{"compound": "La2PtZn3Ga4", "space_group": "P-4m2", "method": "r²SCAN", "conventional cell volume [Å³]": 195.0, "number of atoms in the cell": 10}
{"compound": "Sc4As3", "space_group": "I-43d", "method": "r²SCAN", "conventional cell volume [Å³]": 547.4, "number of formula units Z": 4}
{"compound": "NaLuO2", "space_group": "P6_3mc", "method": "r²SCAN", "conventional cell volume [Å³]": 106.5, "number of formula units Z": 2}
{"compound": "RbScTe2", "space_group": "R-3m", "method": "r²SCAN", "conventional cell volume (hexagonal axes) [Å³]": 412.9, "number of formula units Z": 3, "volume per atom [Å³]": 34.41}
{"compound": "Cu3PdSbSe5", "space_group": "P-1", "method": "r2SCAN+rVV10", "conventional cell volume (20 atoms) [Å³]": 417.6, "volume per atom [Å³]": 20.88}
{"compound": "Pb4Cd2Te5Se", "space_group": "C2/m", "method": "SevenNet-l3i5 (machine-learned potential)", "conventional cell volume [Å³]": 774.4, "number of formula units Z": 2}
{"compound": "ordered Sn0.75Ge0.25O2", "space_group": "Immm", "method": "GGA-PBEsol", "conventional cell volume (24 atoms) [Å³]": 276.3}
{"compound": "TiAl5TaCr2", "space_group": "Cm", "method": "r²SCAN", "conventional cell volume [Å³]": 263.7, "number of atoms in the cell": 18}
{"compound": "GeAt2", "space_group": "P-3m1", "method": "r2SCAN+rVV10", "conventional cell volume (3 atoms) [Å³]": 113.4}
{"compound": "CuAg14Ge", "space_group": "Amm2", "method": "r²SCAN", "conventional cell volume (32 atoms) [Å³]": 542.4, "volume per atom [Å³]": 16.95}
{"compound": "Sr3Fe2ZrO9", "space_group": "P-3m1", "method": "r2SCAN+U", "conventional cell volume [Å³]": 184.2, "number of formula units Z": 1, "volume per atom [Å³]": 12.28}
{"compound": "LaCoO3", "space_group": "C2/c", "method": "r2SCAN+U", "conventional cell volume [Å³]": 237.4, "number of formula units Z": 4}
{"compound": "hcp Li", "method": "GGA-PBEsol", "conventional cell volume [Å³]": 40.80, "number of atoms in the cell": 2, "volume per atom [Å³]": 20.40}
{"compound": "HfO2", "space_group": "P42/nmc", "method": "MACE-MPA-0 (machine-learned potential)", "conventional cell volume (6 atoms) [Å³]": 67.51}
{"compound": "Na4U3TiN8", "space_group": "C2", "method": "r²SCAN", "conventional cell volume [Å³]": 449.3, "number of atoms in the cell": 32, "volume per atom [Å³]": 14.04}
{"compound": "Ga4Te3Se3", "space_group": "P1", "method": "GGA-PBEsol", "conventional cell volume [Å³]": 277.4, "number of formula units Z": 1}
{"compound": "Ce4AuN4Br3", "space_group": "Amm2", "method": "r²SCAN", "conventional cell volume (24 atoms) [Å³]": 484.8}
{"compound": "TiRu3", "space_group": "Pm-3m", "method": "GGA-PBEsol", "conventional cell volume [Å³]": 55.10, "number of formula units Z": 1}
{"compound": "Ta2Nb2Cr6CoNi", "space_group": "P2/m", "method": "HSEsol", "conventional cell volume (12 atoms) [Å³]": 154.7}
{"compound": "LiMoO2", "space_group": "R-3m", "method": "r2SCAN+U", "conventional cell volume (hexagonal axes, 12 atoms) [Å³]": 121.6, "volume per atom [Å³]": 10.13}
{"compound": "ordered Sc0.5Al0.5N", "space_group": "P2/m", "method": "r²SCAN", "conventional cell volume [Å³]": 119.1, "number of atoms in the cell": 12}
{"compound": "Ba2CaB6O12", "space_group": "R-3", "method": "HSE", "conventional cell volume (hexagonal axes) [Å³]": 801.4, "number of formula units Z": 3}
{"compound": "BaRh2Zn3", "space_group": "P6/mmm", "method": "GGA-PBEsol", "conventional cell volume [Å³]": 110.0, "number of formula units Z": 1}
{"compound": "BaAg2SnS4", "space_group": "I222", "method": "GGA-PBE", "conventional cell volume [Å³]": 417.9, "number of atoms in the cell": 16, "volume per atom [Å³]": 26.12}
{"compound": "Sm6O6TeS2", "space_group": "P-31m", "method": "SevenNet-0 (machine-learned potential)", "conventional cell volume (15 atoms) [Å³]": 283.3}
{"compound": "Pt2AuIn", "space_group": "I4/mmm", "method": "SevenNet-l3i5 (machine-learned potential)", "conventional cell volume [Å³]": 138.1, "number of atoms in the cell": 8}
{"compound": "ordered W0.5Mo0.5N2", "space_group": "P2_12_12_1", "method": "r²SCAN", "conventional cell volume [Å³]": 289.0, "number of atoms in the cell": 24, "volume per atom [Å³]": 12.04}
{"compound": "EuFe6Ge4Si2", "space_group": "Cmcm", "method": "PBE+U", "conventional cell volume (Z = 4) [Å³]": 718.6}
{"compound": "monoclinic Ga2S3", "space_group": "Cc", "method": "r²SCAN", "conventional cell volume [Å³]": 437.9, "number of formula units Z": 4, "volume per atom [Å³]": 21.90}
{"compound": "NbNi4Al5", "space_group": "P4/mmm", "method": "DFT-LDA", "conventional cell volume [Å³]": 123.4, "number of atoms in the cell": 10, "volume per atom [Å³]": 12.34}
{"compound": "PdSn4", "space_group": "Ccce", "method": "r²SCAN", "conventional cell volume [Å³]": 483.1, "number of formula units Z": 4, "volume per atom [Å³]": 24.15}
{"compound": "Ag5Zn2Ga4", "space_group": "C2/m", "method": "r²SCAN", "conventional cell volume (22 atoms) [Å³]": 370.4, "volume per atom [Å³]": 16.84}